According to r2SCAN, LaNdAl2O6 (Imm2) (remark: 4f levels left out) has an energy above hull of 3 meV/atom and a density of 6.68 g/cm³.